Calculated properties

Crystal	Space group	Method	Remark	Result
K2ZnCl4	Pnma, #62	r²SCAN+rVV10	-	magnetic moment 0.00 μB per formula unit
MnO2	Pnnm	DFT (r2SCAN)	-	net moment 0.00 μB/formula unit
La16RePd15Sb32	I-42m, #121	r²SCAN+rVV10	-	net moment per formula unit 0.00 μB
CoNi2Cu	R-3m, #166	DFT (r2SCAN)	-	total magnetic moment per formula unit 3.2 μB
Ru4Co3	R-3m, #166	DFT (r2SCAN)	-	magnetic moment 7.19 μB per formula unit
AgZn3GaS5	P1, #1	DFT (r2SCAN)	-	total magnetic moment 0.00 μB/formula unit
Na2MnTe2	Ibam	r²SCAN+rVV10	-	magnetic moment 0.00 μB/formula unit
MnCoBi3	Cmmm, #65	DFT-PBEsol	another spin order may be lower	total magnetic moment 3.88 μB/formula unit
Fe3RhPt2	P3m1, #156	HISS	another spin order may be lower	total magnetic moment 11.67 μB per formula unit
UCu2Ge2	I4/mmm, #139	DFT-PBE	-	magnetic moment 2.64 μB per formula unit
Sc2Ti13Re4Os2B18	Cmmm	DFT-PBEsol	-	total magnetic moment 0.00 μB per formula unit
LiSrGaN2	P2/m, #10	r²SCAN+rVV10	-	total spin moment 0.00 μB/formula unit
Ba3RhO6	C2/m, #12	HSE12s	not the ground state	total spin moment 3.0 μB per formula unit
CoAuIn	Imma, #74	DFT (r2SCAN)	another spin order may be lower	magnetic moment 1.28 μB/formula unit
Na2SrNpCl8	P2/m, #10	r²SCAN+rVV10	-	total spin moment per formula unit 3.0 μB
ScGa4N5	Cmc2_1, #36	DFT (r2SCAN)	-	total magnetic moment 0.00 μB/formula unit
TaTe	P-6m2	r²SCAN+rVV10	-	net magnetisation per formula unit 0.00 μB
CuGa2AsTe2	I-4m2, #119	r²SCAN+rVV10	-	total magnetic moment 0.00 μB/formula unit
RaMn2O(PO4)2	C2, #5	r²SCAN+U	the magnetic order is undecided	net magnetisation per formula unit 8.00 μB
CsYMnCl6	P-31c, #163	DFT-PBEsol	another spin order may be lower	total spin moment 5.00 μB/formula unit
Dy5Zn3	I4/mcm, #140	DFT (r2SCAN)	4f moments left out	magnetic moment 0.00 μB per formula unit
GeS	P6_3mc, #186	DFT (r2SCAN)	-	magnetic moment per formula unit 0.00 μB
V6Rh28Cd7Zn18Si	Cm, #8	DFT (r2SCAN)	-	magnetic moment 0.00 μB per formula unit
YbSnAs	P4/nmm, #129	DFT-PBEsol	-	net magnetic moment 0.00 μB per formula unit